First-principles data

We ran r2SCAN meta-GGA on Ba3P4O13 (P1) and found that its formation energy relative to the convex hull is 2 meV per atom, its cohesive energy per atom is 5.72 eV atom⁻¹ and its density is 4.05 g/cc. In the lab, Ba3P4O13 (phase not stated) shows a density of 4.1 g/cm³ (Eu-doped). We ran r2SCAN meta-GGA on Cs4V2O3(SO4)4 (P-1) and found that its formation energy relative to the convex hull is 0.0 meV per atom, its cohesive energy per atom is 4.69 eV atom⁻¹ and its density is 3.44 g/cc. When Ce2HS2F (P-6m2) is calculated with r2SCAN meta-GGA, the formation energy relative to the convex hull is 32 meV per atom, the cohesive energy per atom is 5.38 eV atom⁻¹ and the density is 5.51 g/cc. We ran r2SCAN meta-GGA on Fr2S2O6 (P63mc) and found that its formation energy relative to the convex hull is 16 meV per atom, its density is 4.69 g/cc and its ΔHf (incl. SOC) is -1.750 eV atom⁻¹. We ran r2SCAN+rVV10 on FrLaHgS3 (Cmcm) and found that its formation energy relative to the convex hull is 0.0 meV per atom, its density is 5.89 g/cc and its ΔHf (incl. SOC) is -1.552 eV atom⁻¹. When Tl3CaNi2F9 (P-3m1) is calculated with r2SCAN+U, the formation energy relative to the convex hull is 8 meV per atom, the density is 7.04 g/cc and the ΔHf (incl. SOC) is -2.512 eV atom⁻¹. When KPuH2Br8 (P-1) is calculated with r2SCAN+rVV10, the formation energy relative to the convex hull is 62 meV per atom, the cohesive energy per atom is 2.80 eV atom⁻¹, the density is 4.10 g/cc and the ΔHf (incl. SOC) is -1.058 eV atom⁻¹. We ran r2SCAN+rVV10 on C10H14N8O5 (Pmmn) and found that its formation energy relative to the convex hull is 114 meV per atom, its cohesive energy per atom is 4.81 eV atom⁻¹ and its density is 1.83 g/cc. When C15H12N4O4 (P-1) is calculated with r2SCAN+rVV10, the formation energy relative to the convex hull is 197 meV per atom, the cohesive energy per atom is 5.24 eV atom⁻¹ and the density is 1.63 g/cc. When Li3HfV2Se6 (C2/m) is calculated with r2SCAN meta-GGA, the formation energy relative to the convex hull is 1 meV per atom, the cohesive energy per atom is 4.30 eV atom⁻¹, the density is 5.53 g/cc and the ΔHf (incl. SOC) is -1.334 eV atom⁻¹. We ran r2SCAN+rVV10 on K2NdYS4 (P2/m) (remark: 4f levels left out) and found that its formation energy relative to the convex hull is 5 meV per atom and its density is 3.45 g/cc. We ran r2SCAN+rVV10 on Ge2TeS2 (Cc) and found that its formation energy relative to the convex hull is 159 meV per atom, its cohesive energy per atom is 3.46 eV atom⁻¹, its density is 3.44 g/cc and its ΔHf (incl. SOC) is -0.107 eV atom⁻¹.